crystal & space group & functional & volume of the unit cell [Å³] & number of atoms in the cell \\
\hline
intermetallic MgScTa & I4mm, no. 107 & PBEsol & 122.0 & 6 \\